Crystal & Symmetry & System & Functional & Isomer shift against Ru metal (Ru) [mm/s] & Quadrupole coupling (Ru) [mm/s] & Field gradient Vzz (Ru) [×10²¹ V/m²] & Field gradient's asymmetry (Ru) \\
\hline
Hf3Ru3Ge2Si & P-62m & 99Ru Mössbauer spectrum & DFT (r2SCAN) & -0.30 & 0.13 & 1.68 & 0.51 \\